Computed values

GdBiTe [P4/nmm] / r²SCAN / unit cell volume: 182.4 Å³ / number of atoms in the cell: 6
rhombohedral In$_{3}$Ga$_{5}$P$_{2}$As$_{6}$ [R3m, no. 160] / MACE-MPA-0+D3(BJ) (machine-learned potential) / volume of the conventional unit cell (hexagonal axes): 1168 Å³ / number of formula units Z: 3
rhombohedral In$_{2}$SeS [R3m, no. 160] / PET-OMAD-S+D3(BJ) (machine-learned potential) / unit-cell volume (hexagonal axes): 309.9 Å³ / number of formula units Z: 3
orthorhombic YRu$_{2}$Al$_{10}$ [Cmcm, no. 63] / r²SCAN / unit cell volume (52 atoms): 836.2 Å³
trigonal CdTiWO$_{6}$ [P312, no. 149] / B3LYP / unit cell volume (9 atoms): 112.4 Å³
orthorhombic La$_{2}$Pd$_{2}$Al [Fdd2, no. 43] / PET-OMat-S (machine-learned potential) / unit-cell volume (Z = 8): 942.3 Å³ / volume per atom: 23.56 Å³
hexagonal CdCaAsCl [P$\bar{6}$m2, no. 187] / PET-MAD-S 1.6 (machine-learned potential) / unit cell volume (4 atoms): 114.1 Å³
cubic carbon [Fd$\bar{3}$m, no. 227] / MEAM (force field) / unit cell volume (8 atoms): 44.98 Å³
orthorhombic silver aluminum ditelluride [Amm2, no. 38] / PBE+D3 / cell volume (Z = 2): 215.8 Å³
Al3In3Se2S4 [P1] / GGA-PBEsol / volume of the unit cell: 252.9 Å³ / number of formula units Z: 1 / volume per atom: 21.07 Å³
trigonal CuScS$_{2}$ [P3m1, no. 156] / r²SCAN+rVV10 / unit-cell volume: 71.60 Å³ / number of atoms in the cell: 4
monoclinic Co$_{8}$Si$_{2}$VGe [Pm, no. 6] / PET-OMat-S (machine-learned potential) / volume of the conventional unit cell (12 atoms): 132.1 Å³